Cr2GaC (space group P63/mmc) by vdW-DF3-opt2 → unit cell volume 87.92 Å³, number of formula units Z 2
AgZn2AlO4 (space group No. 121) by r2SCAN+D4 → cell volume V (Z = 2) 191.9 Å³, volume per atom 12.00 Å³
Li7Mn2O9 (space group No. 8) by r2SCAN+U → unit-cell volume 293.0 Å³, number of atoms in the cell 36
Fe (space group No. 225) by DFT-r2SCAN (remark: doubtful) → unit cell volume 40.40 Å³, number of atoms in the cell 4
Li2NpBr6 (space group No. 162) by r2SCAN+rVV10 → cell volume V (Z = 1) 253.3 Å³
Ca2IrRhN2 (space group No. 47) by vdW-DF → volume of the conventional unit cell (6 atoms) 102.8 Å³
hexagonal perovskite Ba3MgIr2O9 by DFT-r2SCAN → unit cell volume 412.2 Å³, number of formula units Z 2
ZrMnC (space group I-4m2) by DFT-PBEsol → unit cell volume 158.1 Å³, number of formula units Z 4
Ti2P (space group No. 62) by DFT-r2SCAN → unit cell volume 176.4 Å³, number of formula units Z 4
AlB5N6 (space group No. 189) by r2SCAN+rVV10 → unit cell volume (Z = 1) 113.9 Å³, volume per atom 9.489 Å³
Sr2BC2N(CN2) (space group R3m) by DFT-r2SCAN → unit cell volume (hexagonal axes, Z = 3) 490.0 Å³
LaYSc2Au4In4 (space group C2/m) by vdW-DF2 → cell volume (24 atoms) 607.6 Å³, volume per atom 25.32 Å³
NbW2S5Se (space group Cm) by PBE+D3(BJ) → volume of the conventional unit cell 325.0 Å³, number of formula units Z 2
Hf2N2O (space group No. 139) by DFT-PBEsol → cell volume V 170.1 Å³, number of atoms in the cell 10
Li2SiTe3 (space group No. 44) by MACE-MPA-0 (machine-learned potential) → conventional cell volume (Z = 2) 362.3 Å³, volume per atom 30.19 Å³
Ni3PdSi4 (space group No. 6) by DFT-r2SCAN → volume of the unit cell 101.2 Å³, number of formula units Z 1
PbFeBO4 (space group No. 62) by PBE+U → unit cell volume 369.6 Å³, number of atoms in the cell 28, volume per atom 13.20 Å³
Zr2NiGeSi (space group No. 12) by DFT-r2SCAN → unit cell volume (Z = 4) 327.8 Å³
SrIn2O4 (space group No. 11) by DFT-r2SCAN → cell volume V (14 atoms) 206.4 Å³
YLu5Ru4Ni2 (space group No. 139) by DFT-HSE06 → unit cell volume 442.6 Å³, number of formula units Z 2
LiSr2MgZnGaN4 (space group No. 4) by HSEsol → unit cell volume 262.2 Å³, number of formula units Z 2
PtNiGe (space group No. 59) by DFT-PBEsol → unit cell volume 82.01 Å³, number of atoms in the cell 6, volume per atom 13.67 Å³
joséite-B (Bi4Te2S) by r2SCAN+D3(BJ)-ATM → volume of the unit cell (hexagonal axes) 691.1 Å³, number of formula units Z 3, volume per atom 32.91 Å³
CsTcF6 (space group R-3m) by DFT-PBEsol → cell volume (hexagonal axes) 435.6 Å³, number of atoms in the cell 24
ordered Hf0.5Zr0.5O2 (space group No. 115) by vdW-DF → cell volume V 71.06 Å³, number of atoms in the cell 6, volume per atom 11.84 Å³
Ti2PoO6 (space group No. 62) by DFT-HSE06 → volume of the unit cell 415.4 Å³, number of atoms in the cell 36
AuGeSb (space group No. 216) by MS2 → conventional cell volume 273.0 Å³, number of atoms in the cell 12
Na4ZnPCl3 (space group No. 129) by r2SCAN+rVV10 → cell volume V (18 atoms) 374.0 Å³
MoReC2Se2 (space group No. 10) by DFT (LDA) → volume of the conventional unit cell 89.31 Å³, number of formula units Z 1
Sn3PbTe4 (space group Pm-3m) by DFT-r2SCAN → cell volume (Z = 1) 264.1 Å³
At (space group No. 64) by PET-MAD-S 1.6+D3(BJ) (machine-learned potential) (remark: doubtful: it relaxed to a cell whose proportions differ from the given one's by over 8%) → cell volume V (8 atoms) 366.0 Å³
SrRuO3 (space group I4/mcm) by HSE12s → unit cell volume (Z = 4) 235.6 Å³